First-principles data

Task: estimate the vdW-DF2 result for tetragonal Ca4GeSe5 (I4, tetragonal).
Answer: unit cell volume (Z = 2) 554.7 Å³ and volume per atom 27.73 Å³

Task: estimate the r2SCAN meta-GGA result for tetragonal PtZnSi4N4 (P42/mcm, tetragonal).
Answer: unit cell volume 580.0 Å³, number of formula units Z 2 and volume per atom 29.00 Å³

Task: estimate the r2SCAN meta-GGA result for hexagonal Pt3AgGaGe (P-6m2, hexagonal).
Answer: conventional cell volume (6 atoms) 107.6 Å³

Q: What does r2SCAN+D3(BJ) give for rhombohedral Cu2TeI6 (R-3, rhombohedral)?
A: The unit cell volume (hexagonal axes) is 951.9 Å³ and the number of atoms in the cell is 27.

Q: What does r2SCAN+D3(BJ) give for Ti3AlN2 MAX phase?
A: The cell volume V is 140.1 Å³ and the number of atoms in the cell is 12.

Task: estimate the r2SCAN meta-GGA result for Nb2Rh6B (R-3m).
Answer: conventional cell volume (hexagonal axes, Z = 6) 746.8 Å³

Task: estimate the GGA-PBEsol result for hexagonal Sr6AlSb2 (P-62m, hexagonal).
Answer: unit-cell volume 326.8 Å³ and number of formula units Z 1

Task: estimate the r2SCAN+U result for orthorhombic AgCu4F7 (Imm2, orthorhombic).
Answer: conventional cell volume (24 atoms) 297.1 Å³ and volume per atom 12.38 Å³

Q: What does r2SCAN meta-GGA give for CuScSe2 (P4/mmm)?
A: The cell volume V (Z = 1) is 77.57 Å³.

Q: What does r2SCAN+rVV10 give for orthorhombic KGe2N3 (Cmc21, orthorhombic)?
A: The volume of the unit cell is 311.0 Å³ and the number of formula units Z is 4.

Task: estimate the r2SCAN meta-GGA result for monoclinic iron tetraphosphide (P21/c, monoclinic).
Answer: cell volume V 142.8 Å³ and number of atoms in the cell 10

Q: What does r2SCAN meta-GGA give for tetragonal lithium calcium germanate (I-42m, tetragonal)?
A: The unit cell volume (16 atoms) is 172.8 Å³ and the volume per atom is 10.80 Å³.

Q: What does PET-OMAD-S (machine-learned potential) give for orthorhombic Sn2Ge7Si (Imm2, orthorhombic)?
A: The unit-cell volume (20 atoms) is 493.1 Å³.

Q: What does r2SCAN+rVV10 give for tetragonal zinc tetracyanoplatinate (P42/mcm, tetragonal)?
A: The cell volume V (Z = 2) is 378.4 Å³.

Q: What does DFT-LDA give for beta1-trinickel silicide?
A: The unit cell volume is 40.47 Å³ and the number of formula units Z is 1.

Q: What does r2SCAN meta-GGA give for CaIrCu (Imma)?
A: The unit cell volume is 204.8 Å³ and the number of atoms in the cell is 12.